First-principles data

Calculations on phenakite-type Li₂MoO₄ with r2SCAN+D4 yield a unit cell volume (hexagonal axes) of 1672 Å³ and a number of formula units Z of 18.

Calculations on CsLiH2O2 in Pm with MACE-MPA-0 (machine-learned potential) yield a unit-cell volume of 99.92 Å³ and a number of formula units Z of 1.

With r2SCAN+rVV10, we obtain for LaSe₂F in Imma a cell volume V of 403.4 Å³ and a number of formula units Z of 4.

Calculations on KZn₂RhSe₄ in P-3m1 with HSE yield a unit cell volume (8 atoms) of 183.4 Å³ and a volume per atom of 22.92 Å³.

With AM05, we obtain for Ca5(PO4)3F in P63/m a unit-cell volume (42 atoms) of 523.7 Å³.

Calculations on Ba5Ti4Ge(BO3)10 in R-3c with r2SCAN+rVV10 yield a unit cell volume (hexagonal axes, 300 atoms) of 3543 Å³.

Calculations on Sr₂CaRuSe₆ in I4/m with HSE yield a unit-cell volume of 517.2 Å³ and a number of formula units Z of 2.

Calculations on SnIr3O8 in Immm with r2SCAN+rVV10 yield a unit cell volume (24 atoms) of 262.3 Å³.

Calculations on Sr₂Co₆AlGa₃ in P-6m2 with SevenNet-0 (machine-learned potential) yield a unit-cell volume of 191.8 Å³ and a number of atoms in the cell of 12.

With r²SCAN, we obtain for thortveitite-type In₂Si₂O₇ a cell volume (22 atoms) of 263.8 Å³.

With GGA-PBE, we obtain for Ga₂PAs in P3m1 a unit-cell volume of 89.76 Å³ and a number of formula units Z of 1.

With r²SCAN, we obtain for CaCd₂ZnO₄ in R-3m a unit cell volume (hexagonal axes) of 295.4 Å³ and a number of formula units Z of 3.

Calculations on K₂Ga₃ in I4/mmm with r²SCAN yield a volume of the conventional unit cell (20 atoms) of 544.6 Å³.

With GGA-PBEsol, we obtain for Mg₂Pt₉Ru in P4/mmm a unit cell volume (12 atoms) of 178.1 Å³ and a volume per atom of 14.84 Å³.

Calculations on Nd₈MnCr₇O₂₄ in P-1 with r2SCAN+U yield a cell volume of 464.0 Å³ and a number of atoms in the cell of 40.

With r²SCAN, we obtain for V₄SiSb₂ in I4/mcm a conventional cell volume of 474.0 Å³ and a number of formula units Z of 4.

With MACE-MPA-0 (machine-learned potential), we obtain for Co₄Pt₅Ni₄ in I4/m a volume of the unit cell (Z = 2) of 339.3 Å³.

With HSE, we obtain for Y₃LuSi₄ in Cm a cell volume of 681.3 Å³ and a number of formula units Z of 4.

Calculations on Ca₃Bi₂ in P-3m1 with r²SCAN yield a cell volume of 178.8 Å³ and a number of atoms in the cell of 5.

Calculations on PtPdNi2Si4 in Pm with GGA-PBE yield a volume of the conventional unit cell (Z = 1) of 110.1 Å³.

Calculations on YNbO₄ in P2/c with PET-OMat-S+D3(BJ) (machine-learned potential) yield a unit-cell volume (Z = 2) of 148.2 Å³.

With PET-OMat-S (machine-learned potential), we obtain for ZrTiC₂ in P-3m1 a volume of the conventional unit cell of 93.13 Å³ and a number of atoms in the cell of 8.

Calculations on SrGaSnH in P3m1 with GGA-PBEsol yield a unit cell volume (Z = 1) of 84.97 Å³.

With r²SCAN, we obtain for Nb₃Cr in Immm a volume of the conventional unit cell (8 atoms) of 131.3 Å³.